DFT results

We ran vdW-DF-cx on cubic Hf₂Ir₆C (space group Fm3̄m) and found that its electronic density of states near the Fermi level (within about 0.2 eV) is 0.429 states/eV per atom.